Calculated properties

DFT-r2SCAN predicts that HfSn₉O₂₀ [C2/m] has a M_tot per f.u. of 0.00 μ_B. r²SCAN+rVV10 gives Mg₂CdCl₆ [P3̄1m] a magnetic moment of 0.00 μB/formula unit. r²SCAN+D4 gives TaS₅ [P2₁/m] a M_tot per f.u. of 0.00 μ_B. DFT-r2SCAN predicts that Cu₂Co₂PtNi [P4/mmm] (remark: another spin order may be lower) has a net magnetic moment of 4.48 μB per formula unit.